Calculated properties

Co2C (Pnnm); PET-OMat-S (machine-learned potential); unit cell volume 54.80 Å³; number of atoms in the cell 6
Al₄BInSb₆ (P3m1); GGA-PBEsol; unit cell volume (Z = 1) 338.0 Å³; volume per atom 28.17 Å³
Ru3Al (Immm); GGA-PBE; unit cell volume (8 atoms) 110.1 Å³; volume per atom 13.76 Å³
Tm2Si2O7 (C2/m); HSE; unit cell volume (22 atoms) 277.0 Å³
AuCl₄K (P2₁/c); r²SCAN; unit cell volume (Z = 4) 678.9 Å³
In2SbAs (P-4m2); r²SCAN+D4; unit cell volume 125.9 Å³; number of formula units Z 1
O₁₅RaSr₄Ti₅ (P4/mmm); r²SCAN; unit cell volume 305.0 Å³; number of atoms in the cell 25
Na₃SeTaTe₃ (R3m); GGA-PBEsol; unit cell volume (hexagonal axes) 709.9 Å³; number of formula units Z 3
Al₂GaO₆Sc (R3); CHGNet 0.3.0 (machine-learned potential); unit cell volume (hexagonal axes, 30 atoms) 294.5 Å³; volume per atom 9.818 Å³
Au₂LuY (Fm-3m); r²SCAN; unit cell volume (Z = 4) 356.5 Å³
Ge₂LaY (Amm2); r²SCAN; unit cell volume (8 atoms) 200.3 Å³
Cl₂Po (Fm-3m); PBEsol+SOC; unit cell volume 353.2 Å³; number of formula units Z 4